Computed values

crystal	symmetry	system	method	binding energy of the lowest direct exciton [eV]
Rb3BAs2	C2/c, monoclinic	at 4.5 GPa	G0W0+BSE	0.645